Calculated properties

r2SCAN meta-GGA gives Pd5CuGe (space group C2/c) an interband ε2 at 0.5 eV of 90, an interband ε2 at 0.75 eV of 48, an interband ε2 at 1 eV of 39, an interband ε2 at 1.25 eV of 35, an interband ε2 at 1.5 eV of 30 and an interband ε2 at 2 eV of 20.